{"formula": "In4AlP3Sb2", "sg": "Imm2, No. 44", "xc": "MACE-MPA-0 (machine-learned potential)", "unit cell volume [Å³]": 574.2, "number of atoms in the cell": 20}
{"formula": "SrCd2Br6", "sg": "R-3, No. 148", "xc": "rev-vdW-DF2", "cell volume (hexagonal axes, Z = 3) [Å³]": 848.6}
{"formula": "Co3B", "sg": "I-42m, No. 121", "xc": "GGA-PBEsol", "unit-cell volume (32 atoms) [Å³]": 285.3}
{"formula": "La5Ga4Al", "sg": "P4/mmm, No. 123", "xc": "GGA-PBEsol", "cell volume V (10 atoms) [Å³]": 257.4}
{"formula": "Cu2ZnGeS4", "sg": "Aem2, No. 39", "xc": "GGA-PBEsol", "unit cell volume [Å³]": 583.2, "number of atoms in the cell": 32}
{"formula": "RhVO4", "sg": "Cmmm, No. 65", "xc": "r²SCAN", "cell volume (Z = 2) [Å³]": 120.2, "volume per atom [Å³]": 10.02}
{"formula": "AmBi", "sg": "R-3m, No. 166", "xc": "GGA-PBEsol", "unit cell volume (hexagonal axes, 6 atoms) [Å³]": 194.1}
{"formula": "YGaAlN3", "sg": "Imm2, No. 44", "xc": "PET-OMat-S (machine-learned potential)", "unit cell volume (Z = 2) [Å³]": 133.9}
{"formula": "PtSb", "sg": "F-43m, No. 216", "xc": "GGA-PBEsol", "cell volume V (Z = 4) [Å³]": 208.0}
{"formula": "YPtAs", "sg": "P6_3mc, No. 186", "xc": "TPSS", "unit cell volume (Z = 2) [Å³]": 121.2}
{"formula": "Ba2ScAsS6", "sg": "Fm-3m", "xc": "vdW-DF2", "unit cell volume (Z = 4) [Å³]": 1071}
{"formula": "Pb6CdSe7", "sg": "I4/mmm, No. 139", "xc": "LC-ωPBE", "unit cell volume (28 atoms) [Å³]": 791.4}
{"formula": "WPCl", "sg": "P-6m2, No. 187", "xc": "rev-vdW-DF2", "volume of the conventional unit cell (6 atoms) [Å³]": 104.9}
{"formula": "Be", "sg": "Im-3m, No. 229", "xc": "GGA-PBE", "cell volume V (2 atoms) [Å³]": 15.57}
{"formula": "V2Ni3", "sg": "Cmcm, No. 63", "xc": "GGA-PBEsol", "unit cell volume [Å³]": 226.1, "number of formula units Z": 4}
{"formula": "Ta4Si2CN", "sg": "P-3m1, No. 164", "xc": "r²SCAN", "unit cell volume [Å³]": 108.9, "number of formula units Z": 1}
{"formula": "NaCoMnCl6", "sg": "C2/c, No. 15", "xc": "r2SCAN+U", "conventional cell volume (36 atoms) [Å³]": 834.1}
{"formula": "monoclinic PbSeO4", "xc": "r2SCAN+rVV10", "cell volume [Å³]": 354.0, "number of atoms in the cell": 24, "volume per atom [Å³]": 14.75}
{"formula": "Fe5Ga2Pb", "sg": "I4/mmm, No. 139", "xc": "GGA-PBEsol", "unit cell volume [Å³]": 208.0, "number of formula units Z": 2, "volume per atom [Å³]": 13.00}
{"formula": "Zr3Te4", "sg": "P6_3/m, No. 176", "xc": "r2SCAN+rVV10", "cell volume [Å³]": 420.4, "number of atoms in the cell": 14}
{"formula": "mixed-valence perovskite CsAuI3", "xc": "r2SCAN+D3", "volume of the unit cell [Å³]": 823.2, "number of formula units Z": 4}
{"formula": "TaNbC2", "sg": "P4/mmm, No. 123", "xc": "GGA-PBEsol", "unit cell volume [Å³]": 43.85, "number of formula units Z": 1}
{"formula": "TaRuRh2", "sg": "P4/mmm, No. 123", "xc": "r²SCAN", "volume of the unit cell [Å³]": 57.76, "number of formula units Z": 1}
{"formula": "AcTiO3", "sg": "Pm-3m, No. 221", "xc": "r²SCAN", "cell volume V (Z = 1) [Å³]": 63.80}
{"formula": "fcc Au", "xc": "MS0", "cell volume V [Å³]": 67.12, "number of atoms in the cell": 4}
{"formula": "C20H17N3", "sg": "P21", "xc": "r2SCAN+rVV10", "cell volume (80 atoms) [Å³]": 707.2}
{"formula": "HgSO4", "sg": "F-43m, No. 216", "xc": "LDA", "unit cell volume [Å³]": 584.7, "number of atoms in the cell": 24, "volume per atom [Å³]": 24.36}
{"formula": "Mg2SnP2Te", "sg": "P3, No. 143", "xc": "r2SCANh", "cell volume [Å³]": 329.6, "number of formula units Z": 2, "volume per atom [Å³]": 27.47}
{"formula": "Hf2BeB3", "sg": "Fmmm, No. 69", "xc": "r²SCAN", "conventional cell volume [Å³]": 504.5, "number of formula units Z": 8, "volume per atom [Å³]": 10.51}
{"formula": "InAlSi", "sg": "F-43m", "xc": "PET-OMat-S (machine-learned potential)", "unit cell volume (Z = 4) [Å³]": 273.7, "volume per atom [Å³]": 22.81}
{"formula": "NiZnGa2", "sg": "P-3m1, No. 164", "xc": "PET-OMat-S (machine-learned potential)", "cell volume (Z = 1) [Å³]": 66.29}
{"formula": "Ba2CuTaO6", "sg": "Fm-3m, No. 225", "xc": "r²SCAN", "unit cell volume (40 atoms) [Å³]": 524.4}